Calculated properties

We ran HSE06 with spin-orbit coupling on CsAg5S3 (space group Pmma) (plane: (0 1 0), donors: 10, acceptors: 10, bias: 0.3, permittivity: 22.4) and found that its calculated excess of the smallest direct bandgap over the fundamental bandgap is 0.04 eV and its n-region electron density-of-states mass mde is 0.38 m_0.